ZrSiGe2 in No. 156 / LDA / volume of the unit cell (Z = 1) 96.56 Å³
V4Al2CO in No. 164 / PBE / volume of the conventional unit cell 94.50 Å³ / number of atoms in the cell 8
cubic CaSiO3 perovskite in No. 221 / AFQMC / unit cell volume (Z = 1) 45.70 Å³ / volume per atom 9.140 Å³
CsNa2Bi in No. 59 / r2SCAN+rVV10 / unit-cell volume 318.6 Å³ / number of atoms in the cell 8
KInTe2 in No. 140 / r2SCAN+rVV10 / cell volume (Z = 4) 545.4 Å³ / volume per atom 34.09 Å³
CaNi6Zn6 in No. 71 / r2SCAN / conventional cell volume 343.2 Å³ / number of formula units Z 2
Ca2TiSnO6 in No. 123 / PBEsol / unit-cell volume (Z = 1) 121.8 Å³
ZnGa9As9S in No. 160 / r2SCAN+rVV10 / cell volume V (hexagonal axes) 1334 Å³ / number of atoms in the cell 60 / volume per atom 22.23 Å³
La6Bi3PSe2 in C2/m / PET-MAD-S 1.6 (machine-learned potential) / conventional cell volume (24 atoms) 776.2 Å³
CdHfN2 in No. 156 / r2SCAN / volume of the conventional unit cell 54.55 Å³ / number of formula units Z 1
Sr2ZrTiO6 in No. 14 / rigid-ion Morse (force field) / volume of the unit cell 261.8 Å³ / number of formula units Z 2
CaZr2Pt2 in No. 139 / rVV10 / cell volume 239.2 Å³ / number of formula units Z 2
PdAu5Ga4 in No. 12 / r2SCAN / unit cell volume (Z = 2) 361.6 Å³ / volume per atom 18.08 Å³
half-Heusler TaFeSb in No. 216 / PBE / unit cell volume (Z = 4) 211.1 Å³ / volume per atom 17.59 Å³
ZrZnGe in No. 62 / r2SCAN / unit cell volume 205.0 Å³ / number of formula units Z 4
B3P2As in No. 156 / PBEsol / volume of the unit cell 73.43 Å³ / number of atoms in the cell 6 / volume per atom 12.24 Å³
Mg2CdS2Se in Cmc21 / PET-OMat-S (machine-learned potential) / unit-cell volume (24 atoms) 605.3 Å³
TiNi4Al5 in No. 123 / r2SCAN / cell volume V (Z = 1) 125.9 Å³
CaTlInBr3Cl in No. 8 / r2SCAN / cell volume V 485.6 Å³ / number of atoms in the cell 14
GaAlNP in Pmm2 / PET-OMat-S (machine-learned potential) / unit-cell volume 61.97 Å³ / number of atoms in the cell 4
Rb2Mn6O13 in C2/m / PBE+U / volume of the conventional unit cell (42 atoms) 536.3 Å³
Sc3SbTe2 in Immm / r2SCAN / cell volume 306.5 Å³ / number of atoms in the cell 12 / volume per atom 25.54 Å³
Ba3CaRh2O8 in No. 164 / r2SCAN / cell volume 230.8 Å³ / number of atoms in the cell 14 / volume per atom 16.48 Å³
AgAu2TeSe3I in No. 8 / vdW-DF3-opt2 (remark: doubtful: it relaxed to a cell whose proportions differ from the given one's by over 8%) / unit-cell volume (16 atoms) 438.5 Å³